Simulation summary

- Y2Ag [Pnma]: DFT (r2SCAN) mean Y Bader volume 20.3 Å³, mean Ag Bader volume 40.9 Å³
- monoclinic SnIn2Pd8 [C2/m]: DFT (r2SCAN) interband ε_2 averaged over 800–2500 nm 22
- amorphous InGaSnOx (In:Ga:Sn = 71:23:6): r²SCAN+rVV10 (remark: a learned potential made the glass) density ρ 6.583 g/cm^3, Young's modulus 111.277 GPa, mean coordination of the cations 5.408, average bond length 2.102 Å, ΔE_form -1.832 eV atom⁻¹
- hexagonal Zn3Cu2Sc3 [P-62m]: PET-OMAD-S (machine-learned potential) cell volume per atom 17 Å³ per atom
- monoclinic VFeSe4 [Cm]: r²SCAN+rVV10 electric field gradient (EFG) V_zz at iron nuclei -8.79 ×10²¹ V/m², Fe quadrupolar asymmetry parameter η_Q 0.16, electric field gradient (EFG) V_zz at vanadium nuclei -4.69 ×10²¹ V/m², V quadrupolar asymmetry parameter η_Q 0.65, V quadrupolar coupling magnitude 5.90 MHz, highest pure quadrupole resonance frequency of vanadium 1.21 MHz
- RaGeS3 [P21/c]: r²SCAN+rVV10 cell volume per atom 28 Å³ per atom
- orthorhombic In6YLa5 [Immm]: DFT (r2SCAN) intraband plasma frequency 2.82 eV, r.m.s. Fermi speed 4.54 ×10⁵ m/s, electrical resistivity times electron MFP 33.4 ×10⁻¹⁶ Ω m², minimum plasma energy ħω_p 2.60 eV, maximum plasma energy ħω_p 3.06 eV, best-axis ρλ 28.2 ×10⁻¹⁶ Ω m²
- monoclinic Na2C3O2 [C2/c]: DFT (r2SCAN) static dielectric constant ε_0 5
- enargite-type Cu3PSe4: DFT (r2SCAN) fixed-lattice dE_CBM/dT at 300 K -0.16 meV/K, CBM ZPR (fixed lattice) -25 meV, CBM renormalization at 300 K without thermal expansion -57 meV
- trigonal La2O3(0001) on a monoclinic Lu2SiO5(10-1) substrate: r²SCAN+rVV10 with HSE06 band edges VBM of La2O3 relative to Lu2SiO5 0.83 eV, CBM of La2O3 relative to Lu2SiO5 -0.41 eV
- triclinic RbPoO3H [P-1]: DFT (r2SCAN) formation energy per atom -1.3 eV atom⁻¹
- Y2(CO3)3 [I213], Pm on Y's site, in the growth that favours it most: r²SCAN with HSE06 band edges formation energy at the VBM for charge state 0 0.02 eV
- tetragonal TiCu2Rb2S4 [P42/mcm], F_S, in the growth that favours it most: r²SCAN with HSE06 band edges (remark: further charges may be stable) formation energy at the VBM for charge state +1 -0.03 eV, formation energy at the VBM for charge state 0 1.54 eV, formation energy at the VBM for charge state -1 4.84 eV
- chalcopyrite MgSnAs2 [I-42d], As on Sn's site: r²SCAN+rVV10 with HSE06 band edges PL band width W(300 K) for hole capture by the 0 state 0.23 eV
- CaCoRuSiGe [P4mm], 1 + 1 superlattice: HSE12s calculated E_gap 0.0 eV
- rhombohedral ZnCuIrLa [R3m]: DFT (r2SCAN) ħω_p (intraband, unscreened) 4.22 eV, minimum unscreened ħω_p over polarizations 3.30 eV, lowest plasmon energy 12.41 eV, −ε_1/ε_2 at 633 nm 0.26, opaque-surface solar absorptance α_sol 41 %, visible light transmittance of a 10 nm film 26 %